Q: What does CHGNet 0.3.0 (machine-learned potential) give for Ir2Co3 (Immm)?
A: The volume of the conventional unit cell is 123.0 Å³ and the number of formula units Z is 2.

Q: What does PBEsol give for TiNi$_{4}$S$_{4}$ (I$\bar{4}$2m, no. 121)?
A: The cell volume is 272.2 Å³ and the number of atoms in the cell is 18.